Task: estimate the r²SCAN result for tetragonal Ti$_{3}$Rh$_{4}$Cu in P4/mmm, No. 123.
Answer: D(E$_{F}$) 0.65 per eV per atom